{"formula": "AlCu₂MnSe₄", "sg": "No. 82", "xc": "DFT (r2SCAN)", "worst-axis resistivity scaling figure of merit ρ0 × λ [×10⁻¹⁶ Ω m²]": 41.8, "spin polarization of the current [%]": 100}
{"formula": "CaLaIrGa", "sg": "Amm2", "xc": "PET-MAD-S 1.6 (machine-learned potential)", "lowest ω_opt(Γ) (< 0 if imaginary) [cm^-1]": 83.60}
{"formula": "ZnS(111)A (F4̄3m)/BaSi₂O₅(100) (Pnma)", "xc": "r²SCAN+rVV10", "separation work [J/m²]": 0.490, "minimum interfacial distance [Å]": 2.01, "interface dipole [eV]": 2.21}
{"formula": "HfO₈Sr₆", "sg": "No. 225", "case": "conduction electrons", "xc": "r²SCAN with spin–orbit coupling", "maximum PF/τ at 300 K [×10¹⁰ W/(m K² s)]": 8.2, "maximum PF/τ at 600 K [×10¹⁰ W/(m K² s)]": 28, "maximum PF/τ at 900 K [×10¹⁰ W/(m K² s)]": 53}
{"formula": "YAu2O4", "sg": "C2/c", "xc": "DFT (r2SCAN)", "elastic modulus c46 [GPa]": -8.2}
{"formula": "As₂BaCoMn", "sg": "No. 119", "xc": "hybrid DFT (HSE06)", "computed smallest direct gap [eV]": 0.72}
{"formula": "cubic Y2O3", "sg": "Ia-3", "case": "Sn on Y's site, site 8a at 0 0 0", "xc": "r²SCAN with HSE06 band edges", "transition level ε(+1/-1) measured from the VBM [eV]": 4.01, "transition level ε(+1/-1) measured down from the CBM [eV]": 1.64, "transition level ε(-1/-2) measured down from the CBM [eV]": 0.31, "transition level ε(-2/-3) measured from the VBM [eV]": 5.46, "transition level ε(-2/-3) measured down from the CBM [eV]": 0.19}
{"formula": "Nb2W3Mo4", "sg": "P-3m1", "xc": "DFT (r2SCAN)", "modulus of elasticity in shear [GPa]": 121, "Young's modulus [GPa]": 315, "Poisson coefficient": 0.30, "density [g/cm³]": 12.8, "incompressibility K [GPa]": 267, "universal anisotropy index (5G_V/GR + KV/KR − 6)": 0.28}